We ran PBEsol on NbIr₂Cu (I4/mmm, no. 139) and found that its unit cell volume is 113.9 Å³ and its number of formula units Z is 2.
When MoCo₂B₄ (Immm, no. 71) is calculated with LDA, the cell volume (14 atoms) is 110.1 Å³ and the volume per atom is 7.862 Å³.
We ran PBE on AuCuV2Se4 (P-6m2) and found that its cell volume V is 154.4 Å³ and its number of atoms in the cell is 8.
When Rb₂FeAuF₆ (Fm3̄m, no. 225) is calculated with r2SCAN+U, the unit cell volume (40 atoms) is 669.2 Å³ and the volume per atom is 16.73 Å³.
We ran MACE-MPA-0+D3(BJ) (machine-learned potential) on GaAl₂Sb₃ (P3m1, no. 156) and found that its unit cell volume is 173.1 Å³ and its number of formula units Z is 1.
We ran PBE on ilmenite-type ZnSiO3 (R-3) and found that its unit cell volume (hexagonal axes) is 279.7 Å³, its number of atoms in the cell is 30 and its volume per atom is 9.323 Å³.
When Cd₂AsCl (R3m, no. 160) is calculated with PET-OMat-S (machine-learned potential), the unit cell volume (hexagonal axes, 12 atoms) is 375.4 Å³.
We ran rVV10 on NbSn₃S₇Se (P3m1, no. 156) and found that its unit cell volume is 277.3 Å³ and its number of formula units Z is 1.
We ran PBE on KB₃O₄F₂ (P2₁, no. 4) and found that its volume of the unit cell is 320.4 Å³ and its number of formula units Z is 2.
When Ge₄S₃Te (R3m, no. 160) is calculated with LDA, the unit-cell volume (hexagonal axes) is 557.3 Å³ and the number of formula units Z is 3.
We ran LDA on COS (R3m, no. 160) and found that its cell volume V (hexagonal axes, 9 atoms) is 160.7 Å³ and its volume per atom is 17.85 Å³.
When InGaTe (P2₁/m, no. 11) is calculated with r²SCAN, the volume of the unit cell (Z = 2) is 177.0 Å³.
We ran r2SCAN+rVV10 on Sr₂RhH₅ (P4/nmm, no. 129) and found that its cell volume (Z = 2) is 216.8 Å³.
We ran r2SCAN+rVV10 on CdI (P-3m1) and found that its unit-cell volume (4 atoms) is 148.2 Å³.
When ZrPd5Ag2 (I4/mmm) is calculated with r²SCAN, the conventional cell volume (16 atoms) is 257.7 Å³.
We ran r²SCAN on GaAl₂B₂N₅ (Imm2, no. 44) and found that its unit cell volume (Z = 2) is 172.7 Å³.